Calculated properties

tungsten hemiboride (W2B) (I4/mcm) by r2SCAN → unit cell volume 147.1 Å³, number of formula units Z 4
Ag3InGeO5 (P-1) by r2SCAN → unit cell volume (40 atoms) 535.6 Å³
MgMnF4 (Cmmm) by r2SCAN+U → volume of the unit cell (Z = 2) 144.4 Å³
CsCoS2 (Immm) by r2SCAN → volume of the conventional unit cell (Z = 4) 460.5 Å³, volume per atom 28.78 Å³
Na4Br3F (Pm-3m) by PET-OMAD-S (machine-learned potential) → volume of the unit cell (8 atoms) 189.0 Å³, volume per atom 23.62 Å³
tin(IV) oxide (SnO2) (P4_2/nmc) by SevenNet-0 (machine-learned potential) → conventional cell volume 72.02 Å³, number of formula units Z 2
Fr2KTlBr6 (Fm-3m) by r2SCAN+rVV10 → volume of the unit cell 1554 Å³, number of atoms in the cell 40
BaMg6Ag4 (P-6m2) by r2SCAN → cell volume V 250.6 Å³, number of atoms in the cell 11
RuGe2 (Cmce) by PBEsol → volume of the unit cell (24 atoms) 382.9 Å³
paraelectric lithium metaniobate by HSE06 → cell volume V (hexagonal axes) 315.2 Å³, number of formula units Z 6
Ag2PdO2 (Immm) by r2SCAN+rVV10 → unit cell volume 133.8 Å³, number of atoms in the cell 10
Hg3FeSe4 (R3m) by r2SCAN → unit cell volume (hexagonal axes) 665.0 Å³, number of formula units Z 3
Y3FeIn5 (P-62m) by PBEsol (remark: not the ground state) → cell volume V (Z = 1) 206.6 Å³
CoNiGe4 (P4/mmm) by r2SCAN → volume of the conventional unit cell 89.16 Å³, number of atoms in the cell 6
KMo2SbO8 (P-1) by r2SCAN → conventional cell volume 372.2 Å³, number of formula units Z 2
Cs5P5Se12 (P-4) by AM05 → unit cell volume (Z = 2) 1544 Å³
MoMn3Al2Ge2 (P-4m2) by r2SCAN → unit cell volume 113.4 Å³, number of formula units Z 1
LiTaO3 (R-3c) by SevenNet-l3i5 (machine-learned potential) → unit cell volume (hexagonal axes) 329.7 Å³, number of atoms in the cell 30
Sr2PdCuAs2 (P-6m2) by HSE06 → unit cell volume 139.2 Å³, number of atoms in the cell 6
CdTl4P4S (R3m) by PBEsol → conventional cell volume (hexagonal axes, Z = 3) 802.3 Å³
CuZn4AlS6 (C222) by HSE06 → volume of the conventional unit cell (24 atoms) 468.7 Å³
Mo3WS4Se4 (P1) by r2SCAN+rVV10 → unit cell volume 232.6 Å³, number of formula units Z 1
ZrPdGe (Pnma) by r2SCAN+D3(BJ)-ATM → conventional cell volume (Z = 4) 203.8 Å³
SnMoS4 (Cm) by r2SCAN+D3(BJ) → cell volume 241.5 Å³, number of formula units Z 2
Ti5Co4Al (P4/mmm) by r2SCAN (remark: doubtful: it relaxed to a cell whose proportions differ from the given one's by over 8%) → unit cell volume 139.1 Å³, number of formula units Z 1
LaCu3SbS2 (Ama2) by r2SCAN → volume of the unit cell 566.7 Å³, number of formula units Z 4
Sn3AsO4F3 (R3) by PBEsol → volume of the unit cell (hexagonal axes, Z = 3) 596.1 Å³
TiTa2NbN4 (P2/m) by PBEsol → cell volume V (Z = 1) 81.83 Å³
MgTiNi2Bi2 (R3m) by PBEsol → unit cell volume (hexagonal axes, 18 atoms) 337.4 Å³, volume per atom 18.74 Å³
beta-trilithium tantalate (C2/c) by r2SCAN → unit cell volume (64 atoms) 594.8 Å³
strontium thioaluminate (SrAl2S4) (Cccm) by PBE → cell volume 674.2 Å³, number of atoms in the cell 28, volume per atom 24.08 Å³
NbO2 (Fm-3m) by PBEsol → volume of the unit cell 120.9 Å³, number of formula units Z 4